MgPtTe [F-43m, cubic] was studied in r2SCAN, where its absorption cross section per unit volume of a small sphere in water from 400 to 700 nm equals 9.7 μm²/μm³ and its absorption cross section per unit volume of a small sphere in water from 700 to 1350 nm equals 5.6 μm²/μm³.
Within r2SCAN, Zr4NS [I41md] is found to have a Zr 4d partial density of states at the Fermi level per eV per Zr atom of 0.68, a N 2p partial density of states at the Fermi level per eV per N atom of 0.083 and a S 3p partial density of states at the Fermi level per eV per S atom of 0.078.
BaSrCu<sub>4</sub>Si<sub>2</sub> [P-6m2, hexagonal] was studied in r2SCAN, where its CIELAB lightness L* equals 77, its a* equals 3, its b* coordinate in CIELAB colour space equals 11 and its CIELAB chroma C* equals 12.
Within HSE06 + SOC, electrons in Sr5CaSe6 [C2/m] is found to have a Seebeck coefficient α for a doping density of 1e+18/cm³ at 300 K of -485 uV/K, a Seebeck coefficient α for a doping density of 1e+19/cm³ at 300 K of -290 uV/K, a Seebeck coefficient α for a doping density of 1e+20/cm³ at 300 K of -118 uV/K and a Seebeck coefficient α for a doping density of 1e+21/cm³ at 300 K of -27 uV/K.